DFT results

1. AlWO4 (C2/m, no. 12): HSE06 smallest first-neighbour distance of tungsten 1.903 Å, maximum distance from W to its first-shell neighbors 2.024 Å